Calculated properties

| Compound | Space group | Functional | Remark | Result |
|---|---|---|---|---|
| In₃HgZr₂ | Cmmm | r2SCAN | - | total spin moment per formula unit 0.00 μB |
| Cs2GeO3 | P63 | r2SCAN | - | total spin moment 0.00 μB/formula unit |
| VMoO₆H | P1 | r2SCAN | - | magnetic moment 0.00 μB per formula unit |
| Zn2HfTiN4 | Pc | PBEsol | - | magnetic moment 0.00 μB per formula unit |
| UCrLi₂S₄ | P2/m | r2SCAN | - | total spin moment 6.0 μB/formula unit |
| Cu₂SiO₄ | Fd3̄m | WC | another spin order may be lower | net magnetic moment 1.99 μB per formula unit |
| Ba₂FeNbO₆ (BFN) | P4/mmm | PBEsol | not the ground state | total spin moment 3.93 μB/formula unit |
| Fe₃Co₂ | C2/m | rev-vdW-DF2 | another spin order may be lower | total spin moment 11.02 μB/formula unit |
| SiAs4Te8 | F-43m | r2SCAN+rVV10 | - | total magnetic moment per formula unit 0.00 μB |
| LiAsF6 | Fm-3m | r2SCAN | - | total magnetic moment 0.00 μB per formula unit |
| CrHfSi | Pnma | PBE | - | total spin moment per formula unit 0.00 μB |
| MnCu₃O₄ | C2/m | r2SCAN+U | the magnetic order is undecided | total magnetic moment 0.00 μB/formula unit |
| Au₄Cu₂La | P4₂/ncm | r2SCAN | - | total magnetic moment per formula unit 0.00 Bohr magnetons |
| Zn3In2Se6 | R3 | HSE06 | - | net magnetic moment 0.00 μB per formula unit |
| HfMn₂MgO₆ | R3 | PBEsol | another spin order may be lower | net magnetic moment 8.0 μB/formula unit |
| NiPtCo₂Fe₆ | P4mm | rVV10 | another spin order may be lower | M_tot 20.10 μB per formula unit |